Crystal, Symmetry, Functional, Remark, Total magnetic moment per formula unit [μB]
Ni₇Sb, Fm-3m, PBEsol, another spin order may be lower, 1.72
SrCuIO6, R3, r2SCAN, the magnetic order is undecided, 0.00
PON, I2₁2₁2₁, r²SCAN+rVV10, -, 0.00
ZrSnO₃, P2₁/c, HSE06, -, 0.00
ZnFe₂TcO₆, R3, r²SCAN+U, -, 3.0
Fe₂Co, Fmmm, r2SCAN, another spin order may be lower, 7.19
Bi2Sn5I10, R-3m, r²SCAN+rVV10, -, 0.00
SrRhAl, Cmcm, r2SCAN, -, 0.00
Hf₂NiBe, Amm2, r2SCAN, -, 0.00
Zr₂Sn₂FeCo, P42₁2, r2SCAN, another spin order may be lower, 1.68
MnNi₂Be, P4/mmm, r²SCAN+rVV10, -, 0.00
YNb₄C₅, C2/m, r2SCAN, -, 0.00
AlRuO₃, R32, r2SCAN, -, 0.00
AgAuSc2O4, P2/c, r²SCAN+rVV10, -, 0.00
AgCrAs₂O₇, C2, r2SCAN, another spin order may be lower, 3.00
AcPdIn, P-62m, PBEsol, -, 0.00